Simulation summary

monoclinic Cu4Ge2SeSTe4 (space group Cm, monoclinic) by PET-OMAD-S (machine-learned potential) => atomic volume 24.0 A^3/atom